DFT results

TaNb₁₁ (Immm), +0.5% equibiaxial strain in (010); r²SCAN; distance from Nb to its farthest first-shell neighbor 2.885 Å; strain component in the direction normal to (010) -0.763 %